Th<sub>2</sub>NaCs<sub>3</sub>Te<sub>6</sub> (C2/m) by r2SCAN+rVV10 → magnitude of the Th quadrupole coupling constant 645 MHz, frequency of the uppermost Th NQR line 174 MHz
Ga<sub>2</sub>CoSc<sub>5</sub> (Pbam) by DFT-r2SCAN → magnitude of the Ga quadrupole coupling constant 28.4 MHz, frequency of the uppermost Ga NQR line 14.2 MHz
ReTbBa<sub>2</sub>O<sub>6</sub> (Fm-3m) by DFT-r2SCAN → magnitude of the O quadrupole coupling constant 1.23 MHz, frequency of the uppermost O NQR line 0.369 MHz
AlCuCsF<sub>6</sub> (Imma) by r2SCAN+U → magnitude of the Cu quadrupole coupling constant 161 MHz, frequency of the uppermost Cu NQR line 80.6 MHz, electric field gradient V<sub>zz</sub> at Al 1.67 ×10²¹ V/m², asymmetry parameter of the electric field gradient at Al 0.04, magnitude of the Al quadrupole coupling constant 5.91 MHz, frequency of the uppermost Al NQR line 1.77 MHz